Calculated properties

Mg3Nb2O8 (C2/m), under uniaxial strain of -4.5% in the [001] direction, other dimensions fixed by DFT-HSE06 => lowest Γ-point phonon frequency excluding acoustic modes (imaginary reported as negative) 129.3 cm⁻¹
Cs2Ca2NpS6 (C2/m) by r2SCAN+rVV10 => total magnetic moment per atom 0.0 Bohr magnetons per atom
FeAl2 (Fddd) by DFT-r2SCAN => cell length a 4.593 Å, b-axis lattice constant 7.693 Å, unit cell dimension c 8.516 Å
AgLaYAl (F-43m) by DFT-HSE06 => N(E) within ~0.2 eV of EF 0.660 states/eV per atom, mean carrier speed at the Fermi energy 2.888 10⁵ m/s, arithmetic mean of the Voigt and Reuss shear moduli 28.14 GPa, Hill-averaged Young's modulus 72.68 GPa, c11 84.45 GPa, c12 44.94 GPa
SrMgAg2Al (I-4m2) by DFT-r2SCAN => electronic density of states at the Fermi level N(EF) 0.55 per eV per atom
MoCoPt6 (P4/mmm) by PBEsol+DMFT (remark: not the ground state) => computed VBM–CBM gap 0.0 eV
PbB2F8 (P-3m1) by r2SCAN+rVV10 => ρ 4.590 g/cc, average nearest-neighbor distance 1.497 Å, cell length a 5.860 Å, unit cell dimension c 4.633 Å, mean distance between the lead site and the 6 closest atoms 2.461 Å
C16H15NO (P1) by DFT-HSE06 => computed VBM–CBM gap 4.7 eV
C6H4BF3N2Se (P-1) by r2SCAN+rVV10 => DOS effective mass md* of the conduction band 5.3 m_0, 300 K effective density of conduction-band states NC 3e+20 per cm³, E_CB2 − E_CB1 0.31 eV, mh* 5.1 m_0, hole DOS effective mass 5.4 m_0, effective DOS Nv (T = 300 K) 3.1e+20 per cm³
Fm-3m Ir(100) on Fm-3m MgO(100) by r2SCAN+rVV10 with HSE06 band edges (remark: this method failed a lab check: a barrier's change between two metals on one substrate) => φBn 3.97 eV, φBp 2.72 eV
ZrNbH4 (P4/mmm) by DFT-r2SCAN => computed VBM–CBM gap 0.0 eV
Ca5Sn2 (Cccm) by DFT-r2SCAN => ΔEf -0.6 eV per atom
Ag6Mo10O33 (P-1), Nd substituting for Ag, Wyck. 2i, x/a = 0.16, y/b = 0.48, z/c = 0.21 by r2SCAN with HSE06 band edges (remark: further charges may be stable) => no-phonon line energy for hole trapping by the defect in charge state +1 2.12 eV, Franck–Condon relaxation energy on hole trapping by the +1 charge state 0.65 eV, mean phonon energy ħω for hole capture at q = +1 78 meV, ΔEb (classical, nonradiative hole capture, q = +1) 0.85 eV, peak photon energy emitted if hole capture by the +1 charge state is radiative 1.48 eV, luminescence band width at 300 K for capture of a hole by the defect with charge +1 0.56 eV
MgIrCuSn (F-43m) by DFT-r2SCAN => Fermi-level DOS including spin-orbit effects 0.39 per eV per atom
Ba5In2Al2IrO13Cl (P63/mmc) by DFT-r2SCAN => electric field gradient Vzz at In 0.73 ×10²¹ V/m², indium electric field gradient (EFG) asymmetry parameter 0.00, magnitude of e²qQ/h at the In site 13.7 MHz, In NQR frequency ν_NQR (highest line) 2.28 MHz, electric field gradient Vzz at Al -1.59 ×10²¹ V/m², aluminum electric field gradient (EFG) asymmetry parameter 0.00
TaPd (P4/nmm), (001) face by DFT-PBEsol => work function 5.0 eV
Ba4CaCu2O6(CO3) (Amm2) by DFT-r2SCAN (remark: signs depend on the cell's orientation) => piezoelectric constant e15 0.01 C m⁻², piezoelectric constant e24 -0.01 C m⁻², piezoelectric constant e31 0.14 C m⁻², piezoelectric constant e32 0.17 C m⁻², piezoelectric constant e33 0.17 C m⁻²
SbAs2Se2 (R-3m) by vdW-DF-cx => ρ 6.07 g/cc, E_compound − E_competing phases 52 meV/atom, DOS(EF) 0.49 per eV per atom
BaMg4Si2 (Cmmm) by DFT-r2SCAN => V/N 24 Å^3/atom
MoSb14O24 (P1) by r2SCANh => ε∞ 3.87, lowest optical phonon frequency at Γ 26 cm⁻¹, ω_max(Γ) with LO–TO splitting 981 cm⁻¹
I4/mmm K2UO4(001) covered by Pa-3 PdSb2(100) by r2SCAN+rVV10 with HSE06 band edges (remark: this method failed a lab check: a barrier's change between two metals on one substrate) => φBn 2.39 eV, φBp 0.89 eV
hexagonal barium iodide by r2SCAN shifted to the HSE06 gap + SOC => ordinary index no at 589 nm (E ⊥ c) 2.14, refractive index at 589 nm for light polarized along c 2.10
Li2ScTiS4 (P2/m) by DFT-r2SCAN => computed energy gap Eg in the insulating spin channel 1.56 eV
Ba2Mn2AlF11 (P32) by r2SCAN+U shifted to the HSE06 gap => refractive index in the long-wavelength limit 1.50, ε∞ 2.26, refractive index at 589 nm 1.51, long-wavelength Δn 0.003, optical birefringence at 589 nm 0.003, Vd 87
B1 cerium monotelluride by r2SCAN+rVV10 => ratio of absorption cross-section to particle volume for a small sphere suspended in water at wavelengths of 400 to 700 nm 24 μm²/μm³, ratio of absorption cross-section to particle volume for a small sphere suspended in water at wavelengths of 700 to 1350 nm 15 μm²/μm³
ZrTa2N (P4/nmm) by DFT-r2SCAN => shear modulus 82 GPa, modulus of elasticity 219 GPa
C12H18O2S (C2) by DFT-HSE06 => computed VBM–CBM gap 4.6 eV
MnNi4Ga3 (R-3m), (0001) face, outermost layer Ni, subsurface Ga by DFT-r2SCAN => work function 4.5 eV
Sc4Ni2RhIn (R-3m) by DFT-r2SCAN => bulk elastic modulus 107 GPa
K2LiLuAs2 (Ibam) by r2SCAN+rVV10 => electric field gradient Vzz at K -0.91 ×10²¹ V/m², potassium electric field gradient (EFG) asymmetry parameter 0.01, magnitude of e²qQ/h at the K site 1.33 MHz, K NQR frequency ν_NQR (highest line) 0.664 MHz, electric field gradient Vzz at Li 0.082 ×10²¹ V/m², lithium electric field gradient (EFG) asymmetry parameter 0.38
CaNi3 (R-3m) by DFT-r2SCAN => bulk elastic modulus 116 GPa
Mg8Pt2Au (Immm) by DFT-r2SCAN => 5d-projected electron count per Pt site in the occupied bands 9.5, platinum 5d band centre (filled states only, Fermi level at zero) -3.41 eV, 5d-projected electron count per Au site in the occupied bands 9.8, gold 5d band centre (filled states only, Fermi level at zero) -5.14 eV